TiGeO4 [P-421m] / HISS / volume 10 Å³/atom
C2N4O4Te3 [C2/c] / rVV10 / volume 17 Å³/atom
Y2Ga3N5 [Imm2] / PET-MAD-S 1.6 (machine-learned potential) / volume 13 Å³/atom
Ti3Ge [Pm-3m] / HSE06 hybrid DFT / volume 16 Å³/atom